| Crystal | Symmetry | Functional | Remark | Electron effective mass [electron masses] |
|---|---|---|---|---|
| ZrSi3C4 | R3m | r2SCAN | - | 0.59 |
| KLiSeO3·2H2O | #1 | r2SCAN | - | 1.40 |
| Rb2PoBr6 | I4/m | r2SCAN+rVV10 | - | 0.56 |
| Ga4 O8 Si1 | #12 | r2SCAN | - | 0.33 |
| As1 In2 N8 P1 Zn4 | #6 | r2SCAN | - | 0.21 |
| Cs2 O5 S2 | #1 | LDA | doubtful | 2.39 |
| LiSr2Co2N3 | C2/c | r2SCAN | - | 3.30 |
| Cl6 Fe1 Mn1 Tl2 | #12 | r2SCAN+U+rVV10 | - | 1.00 |
| Al2 O6 Te1 | #162 | PBEsol | - | 0.31 |
| F5 Rb4 Tl1 | #79 | r2SCAN | - | 1.10 |
| ordered Rb2S0.5Te0.5 | #166 | TASK | - | 0.40 |
| Bi1 Ca1 La1 O6 Sr1 | #118 | r2SCAN | - | 0.62 |
| RbCoFe2Br8 | P1 | r2SCAN+U+rVV10 | - | 6.90 |
| Cs2V5O13 | I4mm | r2SCAN+U | - | 2.60 |
| CuAlSe2 | P42/m | HLE17 | - | 0.51 |
| Ca2 O6 S1 Zn1 | #148 | mTASK | - | 0.50 |
| Cs2 H2 S1 Se1 | #6 | optB88-vdW | doubtful: it relaxed to a cell whose proportions differ from the given one's by over 8% | 0.35 |
| C5FeS5 | C2/c | EV93 | - | 3.62 |
| Ga2 In1 P2 Sb1 | #44 | TASK | - | 0.11 |
| Nd1 Rb2 S4 Tb1 | #10 | r2SCAN+rVV10 | - | 0.58 |
| Ca1 N2 O1 W1 | #26 | r2SCAN | - | 1.70 |
| Ba1 Mn1 Se4 Sn1 | #43 | r2SCAN+rVV10 | - | 2.00 |
| Cd2 Pb4 Se3 Te3 | #8 | r2SCAN | doubtful | 0.21 |
| C20H10Cl2N2O2 | #2 | r2SCAN+rVV10 | - | 3.10 |